DFT results

formula & symmetry & method & small-sphere absorption in water over the 400–700 nm range [μm²/μm³] & small-sphere absorption in water over the 700–1350 nm range [μm²/μm³] \\
\hline
cobalt iridium silicide CoIrSi & P4/nmm & DFT-r2SCAN & 11 & 3.7 \\
Mg$_{3}$InGa$_{2}$ intermetallic & P4/mmm & DFT-r2SCAN & 8.2 & 2.2 \\